DFT results

DFT-r2SCAN predicts that Mn4FeIr5 (space group P4/m) has a unit cell volume (10 atoms) of 135.1 Å³ and a volume per atom of 13.51 Å³.

PBE+rVV10L predicts that ordered TiSe1.5Te0.5 (space group P3m1) has a unit cell volume of 142.2 Å³, a number of atoms in the cell of 6 and a volume per atom of 23.71 Å³.

DFT-r2SCAN gives NbWSi (space group Pnma) a cell volume V of 186.4 Å³ and a number of atoms in the cell of 12.

DFT-r2SCAN gives CaPtSn2 (space group P21/m) a volume of the conventional unit cell (Z = 2) of 197.7 Å³.

DFT-PBE gives Ba3SmCrTe6 (space group R-3c) a unit cell volume (hexagonal axes) of 2359 Å³ and a number of formula units Z of 6.

DFT-r2SCAN gives MgBe10C4N2 (space group R-3m) a unit cell volume (hexagonal axes) of 356.5 Å³ and a number of atoms in the cell of 51.

DFT-r2SCAN predicts that NiNb4 (space group C2/m) has a unit-cell volume of 164.9 Å³, a number of formula units Z of 2 and a volume per atom of 16.49 Å³.

DFT-PBEsol predicts that ordered Sr0.5Ca0.5HfO3 (space group P4mm) has a cell volume V (10 atoms) of 138.2 Å³.